First-principles data

Formula, Space group, Method, Remark, Result
Sr2PtAu, "P4/mmm, no. 123", TM, -, unit cell volume 102.3 Å³; number of atoms in the cell 4
LiPd2Tl, I4/mmm, DFT (PBE), -, unit cell volume (Z = 2) 132.9 Å³
BaCaF2, "R-3m, no. 166", DFT-LDA, -, unit cell volume (hexagonal axes) 292.1 Å³; number of formula units Z 3
MgCdZnHgS4, "I-4, no. 82", hybrid DFT (HSE06), -, unit cell volume 374.0 Å³; number of formula units Z 2; volume per atom 23.37 Å³
Nb2WAl12, Cm, DFT (PBEsol), -, unit cell volume 493.9 Å³; number of atoms in the cell 30
Mg3Au4Al7, "C2/m, no. 12", DFT (r2SCAN), -, unit cell volume 499.2 Å³; number of formula units Z 2
CaSn3, "Pm-3m, no. 221", DFT (PBEsol), -, unit cell volume 103.1 Å³; number of atoms in the cell 4
Ti4AlC2Se, "P-6m2, no. 187", DFT-LDA, -, unit cell volume 104.4 Å³; number of formula units Z 1
TiIrGe, "F-43m, no. 216", hybrid DFT (HSE06), -, unit cell volume (12 atoms) 206.2 Å³
post-perovskite CaSnO3, -, rigid-ion Morse (force field), -, unit cell volume 243.2 Å³; number of formula units Z 4; volume per atom 12.16 Å³
Pt3Ga7, "Im-3m, no. 229", PET-OMAD-S (machine-learned potential), -, unit cell volume 673.0 Å³; number of atoms in the cell 40
SrLaNaSSe2, "Cmcm, no. 63", PET-OMAD-S (machine-learned potential), -, unit cell volume (24 atoms) 640.5 Å³
MgTa, "P4/mmm, no. 123", DFT (r2SCAN), -, unit cell volume 37.64 Å³; number of atoms in the cell 2
Sr2LaFeO6, "Fm-3m, no. 225", DFT (PBEsol), not the ground state, unit cell volume (Z = 4) 555.3 Å³
AgFeS2, I-42d, r2SCAN+rVV10, -, unit cell volume (Z = 4) 327.0 Å³
Tl, "Fm-3m, no. 225", DFT (PBEsol), -, unit cell volume (4 atoms) 113.7 Å³; volume per atom 28.42 Å³